formula; symmetry; functional; result; experimental value
monoclinic NaNi2AlO6; C2/m, No. 12; r2SCAN+rVV10; "density ρ 4.40 g cm⁻³; formation energy with respect to competing phases 53 meV/atom; energy of cohesion 4.88 eV atom⁻¹"; -
Li5Cu2Si2; P-3m1; r2SCAN+rVV10; "density ρ 3.05 g cm⁻³; formation energy with respect to competing phases -18 meV/atom; energy of cohesion 3.16 eV atom⁻¹; density of states at the Fermi level 0.13 per eV per atom"; -
monoclinic PbAuSiTe3; C2/m, No. 12; rev-vdW-DF2; "density ρ 6.88 g cm⁻³; formation energy with respect to competing phases 97 meV/atom"; -
rhombohedral LiMnF3; R3c, No. 161; r2SCAN; "density ρ 3.62 g cm⁻³; formation energy with respect to competing phases 16 meV/atom; energy of cohesion 4.48 eV atom⁻¹"; -
trigonal Tl3Fe2Cl9; P-3m1, No. 164; r2SCAN+U+rVV10; density ρ 5.04 g cm⁻³; -
hexagonal Mg3CuZn5; P63/mcm, No. 193; r2SCAN; "density ρ 5.48 g cm⁻³; energy of cohesion 2.00 eV atom⁻¹; density of states at the Fermi level 0.281 per eV per atom"; -
trigonal Cs3V5O14; P31m, No. 157; PBEsol; density ρ 3.60 g cm⁻³; -
YCl3; P63/m; r2SCAN; "density ρ 3.34 g cm⁻³; formation energy with respect to competing phases 19 meV/atom; energy of cohesion 4.61 eV atom⁻¹"; YCl3 (C2/m): density = 2.67 g/cm³, cohesive energy = 4.64 eV per atom (heats of formation)
tetragonal Mn3FeAs2; P-4m2, No. 115; r2SCAN; "density ρ 6.80 g cm⁻³; energy of cohesion 3.70 eV atom⁻¹; density of states at the Fermi level 0.30 per eV per atom"; -
hexagonal RbBiCdF6; P-6, No. 174; r2SCAN; "density ρ 6.70 g cm⁻³; formation energy with respect to competing phases 34 meV/atom; energy of cohesion 3.69 eV atom⁻¹"; -
tetragonal Tb2Ti2O5S2; I4/mmm, No. 139; PBE; "density ρ 5.56 g cm⁻³; formation energy with respect to competing phases -38 meV/atom"; -
hexagonal SrHgSn; P63mc, No. 186; r2SCAN+rVV10; "density ρ 7.90 g cm⁻³; formation energy with respect to competing phases -39 meV/atom; energy of cohesion 2.72 eV atom⁻¹; density of states at the Fermi level 0.08 per eV per atom"; -
rhombohedral Li8Sn; R-3, No. 148; r2SCAN; "density ρ 1.72 g cm⁻³; energy of cohesion 1.95 eV atom⁻¹; density of states at the Fermi level 0.27 per eV per atom"; -
NaCu2CrCl6; R-3; PBE; "density ρ 3.04 g cm⁻³; formation energy with respect to competing phases 26 meV/atom; energy of cohesion 3.08 eV atom⁻¹"; -
CrO; Cmcm; r2SCAN+U; "density ρ 4.73 g cm⁻³; formation energy with respect to competing phases 243 meV/atom"; -
CsCl-type MnRh; -; r2SCAN; "density ρ 9.38 g cm⁻³; energy of cohesion 4.75 eV atom⁻¹; density of states at the Fermi level 0.81 per eV per atom"; -